Simulation summary

compound & space group & functional & remark & result \\
\hline
cubic IrSbTe & P2$_1$3 & r2SCAN+rVV10 & - & net moment per formula unit 0.00 μB \\
Cu2AuCl6 & C2/c & r2SCAN+U+rVV10 & - & magnetic moment per formula unit 1.00 μB \\
tetragonal tristrontium aluminate (Sr$_3$Al$_2$O$_6$) & I4/mmm & r²SCAN & - & total magnetic moment 0.00 μB/formula unit \\
monoclinic Li$_2$Mn$_5$O$_{11}$ & C2/m & r2SCAN+U & - & total spin moment 0.00 μB per formula unit \\
rhombohedral Y$_2$Pd$_6$B & R-3m & r²SCAN & - & magnetic moment 0.00 μB per formula unit \\
KSbO3-type Bi$_3$Os$_3$O$_{11}$ & - & GGA-PBEsol & the magnetic order is undecided & magnetic moment 0.59 μB per formula unit \\
CeIrGe3 & I4mm & GGA-PBEsol & other calculations of this phase find no net moment & magnetic moment 0.55 μB per formula unit \\
cubic Fe$_5$Al$_3$ & Im-3m & r²SCAN & - & total magnetic moment 12.05 μB per formula unit \\